Cm2O2(CN2) (P-3m1, trigonal) was studied in DFT-r2SCAN, where its calculated bandgap energy equals 3.42 eV.
InLaO3 (P63cm, hexagonal) was studied in DFT-HSE06, where its calculated bandgap energy equals 3.64 eV.